At the r²SCAN+SOC level, NiPd$_{6}$Al in #65 shows an orbital magnetic moment of nickel with spins along c of 0.082 μB.
According to r²SCAN+SOC, CuInV$_{4}$S$_{8}$ in #119 has an orbital magnetic moment of vanadium with spins along c of -0.026 μB and a vanadium orbital moment m$_{orb}$ for S ∥ a of -0.020 μB.